DFT results

Calculations on PtAg (R-3m, rhombohedral) (+1% biaxial strain in the (0001) plane, other dimensions held) with MS1 yield an electronic density of states near the Fermi level (within about 0.2 eV) of 0.758 states/eV per atom, a mean Fermi speed of 4.809 10⁵ m/s, an E_strain of 4.829 meV/atom and an avg. in-plane stress (+ = tension) of 4.329 GPa.
With r2SCAN+rVV10 with HSE06 band edges, we obtain for a vacancy on the selenium sublattice (V_Se) in WMo2Se2S4 (P3m1, trigonal) (site 1a at 0 0 0.59, in the growth that favours it most) a formation energy ΔEf with the Fermi level at the center of the bandgap of 1.55 eV.
With PBEsol+DMFT, we obtain for Mo substituting for Mg in AlB2-type MgB2 (P6/mmm) (1 in 8) a maximum dynamically screened moment of a d shell in the paramagnetic state of 0.417 μB and a largest instantaneous d-electron local moment of 1.778 μB.
Calculations on RbNaMgO2 (C2/c, monoclinic) (at 15 GPa) with r²SCAN yield a lowest zone-center optical phonon frequency (negative if imaginary) of 78.41 cm^-1, a mean high-frequency relative permittivity of 2.881 and a static refractive index n(0) averaged over directions of 1.697.